Computed values

According to PBEsol, TiV3O8 (Pmmm) has a volume of the conventional unit cell of 118.1 Å³ and a number of atoms in the cell of 12. At the r2SCAN level, CaPdP (P-6m2) shows a volume of the conventional unit cell (3 atoms) of 59.55 Å³ and a volume per atom of 19.85 Å³. At the PET-OMAD-S (machine-learned potential) level, YScC3N6 (Cm) shows a volume of the conventional unit cell (22 atoms) of 255.8 Å³. According to r2SCAN, CsAs (P6_3/mmc) has a volume of the conventional unit cell (Z = 6) of 557.9 Å³. According to PBEsol, Pb8Si7C (R3m) has a volume of the conventional unit cell (hexagonal axes) of 1347 Å³ and a number of formula units Z of 3. According to MACE-MPA-0 (machine-learned potential), LaYBi2 (R-3m) has a volume of the conventional unit cell (hexagonal axes, 12 atoms) of 413.1 Å³. According to HSE06, Mo3W (Fm-3m) has a volume of the conventional unit cell of 248.3 Å³ and a number of formula units Z of 4. According to Stillinger-Weber (force field), Cd4Zn3S6Se (R3m) has a volume of the conventional unit cell (hexagonal axes, Z = 3) of 962.1 Å³.